| compound | space group | functional | result |
|---|---|---|---|
| orthorhombic Ba₃Ca₄Sr | Pmn2₁ | r²SCAN | magnetic moment 0.05 μB per formula unit |
| monoclinic O₃Rb₃Tl | P2₁/c | r²SCAN+rVV10 | total spin moment 0.00 μB per formula unit |